Simulation summary

When CaPbCdO₂ICl (space group Cm, No. 8) is calculated with GGA-PBEsol, the volume of the unit cell (Z = 2) is 315.3 Å³.
When VFeGe (space group P6̄2m, No. 189) is calculated with GGA-PBEsol, the volume of the unit cell (Z = 3) is 113.3 Å³.
We ran GGA-PBE on AlGaO₃ (space group R32, No. 155) and found that its volume of the unit cell (hexagonal axes, Z = 6) is 282.6 Å³.
When GeSi₃O₈ (space group R3m, No. 160) is calculated with MACE-MPA-0 (machine-learned potential), the volume of the unit cell (hexagonal axes) is 656.2 Å³ and the number of formula units Z is 3.
We ran r2SCAN+SOC on Ti₃HfC₂N₂ (space group Cmmm, No. 65) and found that its volume of the unit cell is 166.3 Å³, its number of atoms in the cell is 16 and its volume per atom is 10.40 Å³.
When CoGe (space group Pm-3m) is calculated with r²SCAN, the volume of the unit cell (2 atoms) is 24.32 Å³.
We ran r2SCAN+rVV10 on Sb₂Te₃ (space group Pnma, No. 62) and found that its volume of the unit cell is 673.4 Å³ and its number of formula units Z is 4.
We ran r²SCAN on Ba8RhPdAg2 (space group P2/m) and found that its volume of the unit cell is 566.6 Å³, its number of formula units Z is 1 and its volume per atom is 47.22 Å³.
When TaNbN2 (space group P3m1) is calculated with LAK, the volume of the unit cell is 107.2 Å³, the number of atoms in the cell is 8 and the volume per atom is 13.40 Å³.
We ran rev-vdW-DF2 on FeI2 (space group P-3m1) (remark: not the ground state) and found that its volume of the unit cell is 91.19 Å³ and its number of formula units Z is 1.
We ran HSE06 on ScAg₂ (space group I4/mmm, No. 139) and found that its volume of the unit cell (Z = 2) is 112.9 Å³.
We ran r2SCAN+U on MnMoO₄ (space group P1̄, No. 2) and found that its volume of the unit cell is 343.9 Å³, its number of formula units Z is 4 and its volume per atom is 14.33 Å³.
When Au₅In₂Sb₂ (space group P3̄m1, No. 164) is calculated with r²SCAN, the volume of the unit cell (Z = 1) is 203.7 Å³ and the volume per atom is 22.63 Å³.
When Li₂MgZnAs₂ (space group P4̄m2, No. 115) is calculated with rev-vdW-DF2, the volume of the unit cell is 111.8 Å³ and the number of formula units Z is 1.
We ran r2SCAN+rVV10 on Tl₂C₁₅F₂ (space group Pm, No. 6) and found that its volume of the unit cell is 899.1 Å³ and its number of formula units Z is 4.
When ilmenite-type NiTiO₃ is calculated with GGA-PBEsol (remark: not the ground state), the volume of the unit cell (hexagonal axes, Z = 6) is 293.7 Å³.